DFT results

At the r2SCAN level, SrAuGa₂Al (Imm2) shows a calculated band gap of 0.00 eV. According to TPSS, K2Sb2STe2Se (P1) has a calculated band gap of 1.19 eV. At the HSE12s level, YLa₂O₄Cl (P4/mmm) shows a calculated band gap of 4.00 eV. According to HSE06, BiSnF₅ (Cm) has a calculated band gap of 4.40 eV.